First-principles data

Crystal & Symmetry & Theory & Refractive index at 589 nm (along a) & Refractive index at 589 nm (along b) & Refractive index at 589 nm (along c) \\
\hline
Bi$_{2}$Se$_{2}$S & No. 71 & r2SCAN+rVV10 shifted to the HSE06 gap & 5.88 & 6.23 & 4.64 \\